Computed values

Within r2SCAN, Y₂SiO₄Se (Pbcm, no. 57) is found to have a bulk modulus (K) of 117 GPa.
Within r²SCAN+rVV10, Cd₂Sn₂Sb₃P (C2, no. 5) is found to have a n(Cd 4d) per atom summed over filled states of 10, a barycentre of the filled part of the Cd 4d band referenced to the valence band edge Ev of -8.81 eV, a n(Sn 5s) per atom summed over filled states of 1.4, a barycentre of the filled part of the Sn 5s band referenced to the valence band edge Ev of -8.11 eV, a n(Sn 5p) per atom summed over filled states of 2.3 and a n(Sb 5s) per atom summed over filled states of 1.7.